r²SCAN run on gallium(II) oxide (GaO) [P41212] finished: shear modulus = 36.4 GPa, Young's modulus = 97.5 GPa, Poisson ratio = 0.34, density = 4.44 g/cm³, hydrostatic bulk modulus = 98.0 GPa, universal anisotropy index = 2.2
r²SCAN run on Au5Zn4 [P63/mcm] finished: resistivity times mean free path along worst axis = 14.4 ×10⁻¹⁶ Ω m²
r²SCAN+rVV10 shifted to the HSE06 gap run on SrThBr6 [Pmma] finished: refractive index at long wavelengths = 2.04, electronic permittivity = 4.16, refractive index at 589 nm = 2.10, birefringence at long wavelengths = 0.062, birefringence at 589 nm = 0.069, Abbe number = 23
r²SCAN+rVV10 run on Cs2Hg2MnCl4 [I4/mmm] finished: sizes of spin moments (with spin-orbit coupling, Mn) = 4.30 μB
HSE run on CaGa4O7 [C2/c], O vacancy (V_{O}) (remark: further charges may be stable) finished: transition level above valence band (+2/0) = 2.77 eV, transition level below conduction band (+2/0) = 1.71 eV
GGA-PBEsol run on W2Si [P-31m], (0001) in-plane biaxial strain of -2% finished: volume = 17 Å³ per atom
r²SCAN run on CaZrFe4Si4 [P4/mmm] finished: mean spins with what they induce (Fe) = 2.45 μB
r²SCAN+rVV10 run on P42/nmc ZrO2(100) with an I-42m NiSi3P4(102) overlayer finished: work of separation = 1.57 J/m², shortest distance across = 1.67 Å, interface dipole = 3.04 eV
r²SCAN+rVV10 run on Rb3Ce2PuS6 [C2/m] finished: nearest neighbours (Pu–S) = 2.83 Å, nearest neighbours (Ce–S) = 2.87 Å, nearest neighbours (Rb–S) = 3.33 Å
r²SCAN+U run on Sr3CoRhO6 [C2/c] finished: highest phonon frequency = 632 cm-1, highest longitudinal phonon frequency at gamma = 630 cm-1, mean phonon frequency = 288 cm-1, Debye temperature of the mean phonon frequency = 552 K, widest phonon gap = 19 cm-1, zero point energy = 53.5 meV/atom
HSE run on a-O-In (40 at.% In, balance O), S atom occupying an O site (S_{O}), avg. over sites (remark: this method failed its lab check; a learned potential made the glass) finished: transition level above valence band (+1/0) = 1.02 eV, transition level below conduction band (+1/0) = 1.10 eV, transition level above valence band (+2/0) = 1.78 eV, transition level below conduction band (+2/0) = 0.34 eV
r²SCAN shifted to the HSE06 gap run on Sr2ZnO3 [Immm] finished: refractive index at 589 nm (along a) = 1.94, refractive index at 589 nm (along b) = 2.02, refractive index at 589 nm (along c) = 2.05
the study of a defect in HSE06 (with r²SCAN's lattice and size correction) run on InSbSe3 [Pnma], Ge atom occupying a Sb lattice site (Ge_{Sb}) finished: defect's donor level by HSE06, below the conduction-band bottom = 1.06 eV, defect's acceptor level by HSE06, above the valence-band top = 0.66 eV, defect's deepest level by HSE06, from the nearer band edge = 0.66 eV
Stillinger-Weber (force field) run on ordered Cd0.25Zn0.75S0.75Te0.25 [Cm], +3% [100] uniaxial strain finished: lowest optical phonon at the zone centre (negative if imaginary) = 76.34 cm⁻¹
r²SCAN run on LaCoSb2 [P4/nmm] finished: volume = 25 Å³ per atom
r²SCAN run on MgAgP [P4/nmm] finished: computed band gap = 0.0 eV
r²SCAN run on ScTa6C3S6 [C2/m] finished: shear modulus = 82.0 GPa, Young's modulus = 202 GPa, Poisson ratio = 0.23, density = 8.84 g/cm³, hydrostatic bulk modulus = 123 GPa, universal anisotropy index = 0.22
r²SCAN+rVV10 run on CsNaAl2Br8 [R-3] finished: nearest neighbours (Al–Br) = 2.31 Å, nearest neighbours (Na–Br) = 2.95 Å, nearest neighbours (Cs–Br) = 3.82 Å
r²SCAN run on MgAl5 [P1] finished: mean Bader charge (Mg) = 1.51 e, mean Bader charge (Al) = -0.30 e
r²SCAN run on Pd2Pt3Al3 [Immm] finished: states at the Fermi level per eV per atom of its element (Pd 4d) = 0.43, states at the Fermi level per eV per atom of its element (Pt 5d) = 0.21, states at the Fermi level per eV per atom of its element (Al 3p) = 0.22
r²SCAN run on Rb3CaV2O8 [C2/m] finished: hole mass (along b) = 4.9 m_e, hole mass (at 2° from a) = 5.9 m_e, hole mass (at 2° from the normal to the ab plane) = 20 m_e
r²SCAN run on Na5Pr4Ge4O16F [I-4] finished: hole mass (along c) = 4.8 m_e
r²SCAN run on ZrTaV2Ge2 [P4mm] finished: field gradient Vzz (Zr) = -3.33 ×10²¹ V/m², field gradient's asymmetry (Zr) = 0.00, quadrupole coupling size (Zr) = 14.2 MHz, highest NQR line (Zr) = 4.25 MHz, field gradient Vzz (Ta) = -15.2 ×10²¹ V/m², field gradient's asymmetry (Ta) = 0.00
r²SCAN+U run on Sr3Fe2RhO9 [P-3m1] finished: Neel temperature = 289 K, mean field temperature = 646 K, Curie Weiss temperature = -327 K, magnon bandwidth = 112 meV, fastest magnon speed = 18 km/s, slowest magnon speed = 1.9 km/s
r²SCAN run on Co2VAl [Fm-3m], (111) slab, terminated by half a plane of Co, with V beneath finished: work function = 4.3 eV
r²SCAN run on VRh2Pd [P4/mmm] finished: permittivity at 633 nm (ε1) = -14, permittivity at 633 nm (ε2) = 44
HISS run on ordered NaNbSe1.5S0.5 [P3m1], (11-20) slab, 5.2 Å thick film finished: surface electron affinity = 3.8 eV
HSE run on GeSi6C [P3m1], +1% biaxial strain in the (0001) plane finished: lowest optical phonon at the zone centre (negative if imaginary) = 68.10 cm⁻¹
r²SCAN run on Pd3Zn3Al2 [P-62m] finished: states at the Fermi level per eV per atom of its element (Pd 4d) = 0.17, states at the Fermi level per eV per atom of its element (Zn 3d) = 0.005, states at the Fermi level per eV per atom of its element (Al 3p) = 0.35
r²SCAN shifted to the HSE06 gap+SOC run on Sr3SnAt2 [Immm] finished: refractive index at 589 nm (along a) = 2.92, refractive index at 589 nm (along b) = 2.88, refractive index at 589 nm (along c) = 3.13
r²SCAN run on BaHfOS2 [P4/mmm] finished: shear modulus = 64.1 GPa, Young's modulus = 159 GPa, Poisson ratio = 0.24, density = 6.15 g/cm³, hydrostatic bulk modulus = 97.8 GPa, universal anisotropy index = 0.59
r²SCAN run on MgHfRhIr [F-43m] finished: mean Bader basin volume (Mg) = 5.0 Å³, mean Bader basin volume (Hf) = 12.3 Å³, mean Bader basin volume (Rh) = 21.1 Å³, mean Bader basin volume (Ir) = 25.3 Å³